Experimentally, CdS (P63mc) has a bulk modulus of 62.7 GPa (wurtzite). With r2SCAN+rVV10, we obtain for wurtzite CdS (P63mc) a bulk elastic modulus of 63 GPa. Calculations on Fe₈Ge₂B₃ (Pmmn) with r²SCAN yield a Ge-site V_zz of 8.93 ×10²¹ V/m², a quadrupole asymmetry parameter for germanium of 0.54, a Ge quadrupolar coupling constant C_Q (absolute value) of 42.3 MHz and a frequency of the uppermost Ge NQR line of 6.88 MHz. With r2SCAN+rVV10, we obtain for amorphous Si₀.₇₅Zr₀.₂₅O₂ (remark: a learned potential made the glass) a mass density of 2.85 g cm⁻³. Calculations on UAs2O6 (P-3m1) with PBEsol yield a softest optical mode frequency at q = 0 (negative if unstable) of -186.2 cm^-1, a relative permittivity ε_r (electronic contribution, averaged over directions) of 9.370 and a directionally averaged long-wavelength refractive index of 3.061. With r2SCAN+D3(BJ), we obtain for HfTi4Se5Te5 (P3m1) a cell parameter a of 3.692 angstrom and a unit-cell edge length c of 32.00 angstrom. With PBEsol, we obtain for InGaB₂P₄ (Amm2) a formation energy from the elements of -0.06 eV per atom. Calculations on Fe₂CrAl (P4mm) with r²SCAN yield an absorptive part of the interband relative permittivity at 0.5 eV of 90, an absorptive part of the interband relative permittivity at 0.75 eV of 67, an absorptive part of the interband relative permittivity at 1 eV of 46, an absorptive part of the interband relative permittivity at 1.25 eV of 38, an absorptive part of the interband relative permittivity at 1.5 eV of 32 and an absorptive part of the interband relative permittivity at 2 eV of 25. Calculations on Sc11Sb3O24 (P1) with r²SCAN yield a volume of 11.4 Å³/atom. Calculations on Na₂PdNiH₆ (P3̄m1) with OFR2 yield a volume of 10.3 Å³/atom. Calculations on mobile electrons in Sb₃SeS₃ (P1̄) with r2SCAN + spin-orbit coupling (remark: The undoped crystal's own electrons and holes change the coefficient by 10 μV/K or more up to 10²¹ per cm³ at 300 K, up to 10²¹ at 600 K and up to 10²¹ at 900 K, and the second set's often at heavier doping and lower temperature too. Those values, of which some even have their sign reversed, hang on the overlap, and on giving electrons and holes the same relaxation time. r2SCAN can close a real gap. HSE06 gives these bands no gap) yield a thermopower at 600 K for a doping level of 1e+18 cm⁻³ of -3 μV/K, a thermopower at 600 K for a doping level of 1e+19 cm⁻³ of -3 μV/K, a thermopower at 600 K for a doping level of 1e+20 cm⁻³ of -2 μV/K and a thermopower at 600 K for a doping level of 1e+21 cm⁻³ of 1 μV/K. Calculations on LaPtI (P3̄m1) with HSE06+D3 yield a volume of 32.7 Å³/atom. Calculations on ZrFeB₄ (Pbam) with r²SCAN yield a zirconium 4d occupation number per atom of 2.9, an occupied Zr 4d band centre relative to E_F of -4.26 eV, an iron 3d occupation number per atom of 6.8, an occupied Fe 3d band centre relative to E_F of -2.62 eV, a boron 2p occupation number per atom of 2.6 and an occupied B 2p band centre relative to E_F of -5.45 eV.